PET-OMat-S (machine-learned potential) gives tetragonal Nb₂Co₃ [I4/mmm] a conventional cell volume (Z = 2) of 137.8 Å³.
r²SCAN predicts that orthorhombic ZrS₂ [Pbca] has a conventional cell volume (24 atoms) of 483.1 Å³.
r²SCAN predicts that TlCdZrF7 [Cmcm] has a conventional cell volume (40 atoms) of 644.0 Å³.
r²SCAN predicts that tetragonal B₂CS [I4̄2d] has a conventional cell volume of 141.1 Å³ and a number of formula units Z of 4.